Compound; Space group; System; Method; Remark; Result
defect stannite zinc indium selenide; -; -; r2SCAN; -; static dielectric constant 10.3
tetragonal V₄MoMn₃; P4/mmm, tetragonal; -; r2SCAN; -; "nearest neighbours (V–Mn) 2.57 Å; nearest neighbours (V–Mo) 2.62 Å"
orthorhombic Y₃Au₂Al₇; Cmmm, orthorhombic; -; r2SCAN; -; "absorption of a small sphere in water (400 to 700 nm) 16 μm²/μm³; absorption of a small sphere in water (700 to 1350 nm) 6.0 μm²/μm³"
orthorhombic ZrSi₂C₃; Pmm2, orthorhombic; -; MS-B86bl; doubtful: the gap is so narrow that the bands may be inverted; hole mass (harmonic mean over directions) 0.981 m_e
Na5OsO6; C2/m; -; r2SCAN; -; "hole mass (along b) 3.5 m_e; hole mass (at 6° from the normal to the bc plane) 6.1 m_e; hole mass (at 6° from c) 24 m_e"
cubic Cu₇PS₆; P2₁3, cubic; -; r2SCAN; -; mean electron effective mass 0.66 electron masses
orthorhombic Nb₄TaIr₁₁; Ama2, orthorhombic; distant pair; r2SCAN; -; "density of states within about 0.4 eV of the Fermi level 0.469 states/eV per atom; interaction energy of the pair (negative for attraction) 0.044 eV"
In2GaAs3; R3; Sn substituting for In (site 2 of 2), 1 in 8; r²SCAN+D3(BJ)-ATM+SOC; doubtful: it includes the strain energy of another functional's geometry; substitution energy 1.21 eV
orthorhombic Nb₁₂Sn₃Bi; Pmmm, orthorhombic; -; r2SCAN; -; "interband ε2 (0.5 eV) 77; interband ε2 (0.75 eV) 51; interband ε2 (1 eV) 36; interband ε2 (1.25 eV) 38; interband ε2 (1.5 eV) 35; interband ε2 (2 eV) 26"
interface between crystalline MgW and ZrO₂; -; -; r2SCAN; a learned potential made the glass; "work function of the parted electrode 3.616 eV; unrelaxed work of separation 3.185 J/m²"
cubic TiMn₂Ga; Fm3̄m, cubic; biaxially strained by +2.4% in the (001) plane; MACE-MPA-0 (machine-learned potential); -; lowest optical phonon at the zone centre (negative if imaginary) 183.5 cm⁻¹
monoclinic Mn₄O(PO₄)₂; P2₁/c, monoclinic; -; r²SCAN+U; -; "energy above hull 0.0 meV/atom; density 3.97 g/cm³"
orthorhombic NaLuFeO₃; Cmcm, orthorhombic; -; r²SCAN+U; -; "energy above hull 236 meV/atom; density 5.36 g/cm³"
tetragonal SrAu₃In₄; P4/mmm, tetragonal; -; r2SCAN; -; "unscreened plasma energy of free electrons 6.04 eV; least unscreened plasma energy over polarisations 4.80 eV; lowest plasmon 9.98 eV; plasmonic quality −ε1/ε2 at 633 nm 0.39; sunlight absorbed by an opaque piece 29 %; daylight through a 10 nm film 25 %"
rhombohedral Sc₄RhCu₂Zn; R3̄m, rhombohedral; -; r2SCAN; metallic, and in good metals electrons carry most of the heat; "bulk over shear modulus 2.28; longitudinal sound speed 5.33 km/s; transverse sound speed 2.81 km/s; mean sound speed 3.14 km/s; Debye temperature 362 K; minimum lattice thermal conductivity 0.91 W/(m K)"
rhombohedral AcRhH₆; R3̄m, rhombohedral; -; r2SCAN; -; "field gradient Vzz (Ac) 13.6 ×10²¹ V/m²; field gradient's asymmetry (Ac) 0.00; field gradient Vzz (Rh) -2.86 ×10²¹ V/m²; field gradient's asymmetry (Rh) 0.00; field gradient Vzz (H) 1.04 ×10²¹ V/m²; field gradient's asymmetry (H) 0.33"
orthorhombic Ca₂Ni₃Si₅; Ibam, orthorhombic; -; r2SCAN; -; formation energy -0.60 eV per atom
trigonal VTi₂Pt₂S₁₀; P3̄m1, trigonal; constrained to the VSn₂Pt₂S₁₀ lattice; rev-vdW-DF2; -; net magnetic moment 0.07 μB per atom
tetragonal Ba₂ScO₃Cl; P4/nmm, tetragonal; -; r2SCAN; -; "elastic constant (C11) 139 GPa; elastic constant (C12) 66.6 GPa; elastic constant (C13) 41.3 GPa; elastic constant (C33) 92.6 GPa; elastic constant (C44) 31.1 GPa; elastic constant (C66) 71.8 GPa"
K3As; P63/mmc; (0001) surface, ending in K over KAs, from the bulk band edges; r²SCAN+rVV10; -; surface ionization energy 2.26 eV
monoclinic Hg₂P₂Se₆; C2/c, monoclinic; selenium vacancy, crystallographic site 8f, atomic coordinates (0.21, 0.11, 0.16); r²SCAN+rVV10 with HSE06 band edges; -; emission width at 300 K (hole capture at charge -2) 0.35 eV
spinel manganese thiochromite; -; -; RPBE; -; "longitudinal speed of sound 5.73 km/s; transverse speed of sound 3.04 km/s; Debye temperature 378 K"
tetragonal SrAu₂Si₂; I4/mmm, tetragonal; -; r2SCAN; without LO-TO splitting; highest zone-center phonon frequency 385 cm⁻¹
orthorhombic Ba(OH)₂·3H₂O; Pnma, orthorhombic; -; r²SCAN+rVV10; -; theoretical least direct gap 5.48 eV
orthorhombic Y₃GeO₇; C222₁, orthorhombic; -; r²SCAN and HSE06; signs depend on the cell's orientation; "piezoelectric stress coefficient (e14) 0.11 C/m²; piezoelectric stress coefficient (e25) -0.12 C/m²; piezoelectric stress coefficient (e36) -0.17 C/m²"
orthorhombic Ti₅Rh₆Cu; Immm, orthorhombic; -; r2SCAN; -; "permittivity at 633 nm (ε1) 8.3; permittivity at 633 nm (ε2) 23"
tetragonal Ni₂B(101)/cubic Au(111); -; -; r²SCAN+rVV10; -; "work of separation 3.04 J/m²; shortest distance across 2.19 Å; contact potential -0.32 eV"
trigonal AgIr₂O₆; P3̄1m, trigonal; -; r2SCAN; -; "field gradient Vzz (Ag) 4.00 ×10²¹ V/m²; field gradient Vzz (O) -7.44 ×10²¹ V/m²; field gradient's asymmetry (O) 0.16; quadrupole coupling size (O) 4.61 MHz; highest NQR line (O) 1.37 MHz"
monoclinic CaAl₂SiO₆; Cc, monoclinic; aluminum on the silicon site; r²SCAN with HSE06 band edges; further charges may be stable; "unpaired electrons (charge 0) 1; unpaired electrons (charge -1) 0.00"
Mg2CuAu4; I4/mmm; -; r2SCAN; -; "shear modulus 28.0 GPa; Young's modulus 77.3 GPa; Poisson ratio 0.38; density 12.1 g/cm³; hydrostatic bulk modulus 105 GPa; universal anisotropy index 1.6"
Ge3S2SeTe3; R3; -; rVV10; without LO-TO splitting; highest zone-center phonon frequency 303 cm⁻¹
ferroelectric LiNbO3; R3c; Ta on Li's site; DD-RSH-CAM; -; emission width at 300 K (hole capture at charge +3) 0.69 eV